{"formula": "TcAu2Tl5", "sg": "P21/m", "xc": "r²SCAN", "volume [A^3/atom]": 25.4}
{"formula": "tetragonal Cs₂PbClI₅", "sg": "I4mm", "xc": "PET-OMat-S (machine-learned potential)", "volume [A^3/atom]": 47.1}
{"formula": "monoclinic Mg₃Y₂Co₂", "sg": "C2/m", "case": "biaxially strained by +1.5% in the (010) plane", "xc": "GGA-PBEsol", "volume [A^3/atom]": 20.3}
{"formula": "LaCu3O4", "sg": "Pm-3n", "xc": "GGA-PBEsol", "volume [A^3/atom]": 11.6}
{"formula": "hexagonal K₄Na₂SbBi", "sg": "P6̄m2", "case": "-1.2% [11̄00] uniaxial strain", "xc": "GGA-PBEsol", "volume [A^3/atom]": 37.3}
{"formula": "orthorhombic PrCu₃Ga₂", "sg": "Cmmm", "xc": "r²SCAN", "volume [A^3/atom]": 16.3}
{"formula": "NiAgSn", "sg": "I4/mmm", "xc": "r²SCAN", "volume [A^3/atom]": 17.5}
{"formula": "hexagonal TiCd₂", "sg": "P6/mmm", "xc": "GGA-PBEsol", "volume [A^3/atom]": 18.9}
{"formula": "monoclinic RbAlP", "sg": "C2/m", "xc": "r²SCAN", "volume [A^3/atom]": 25.9}
{"formula": "AgCuIn2Te4", "sg": "I-4", "xc": "r2SCAN+rVV10", "volume [A^3/atom]": 31.6}
{"formula": "orthorhombic ordered BaTa₀.₅Nb₀.₅O₃", "sg": "Pmma", "case": "2/2 SL", "xc": "MACE-MPA-0 (machine-learned potential)", "volume [A^3/atom]": 14.2}
{"formula": "orthorhombic Hf₅ZrSn₂Ge", "sg": "Amm2", "case": "-2.4% [010] uniaxial strain", "xc": "r²SCAN", "volume [A^3/atom]": 21.0}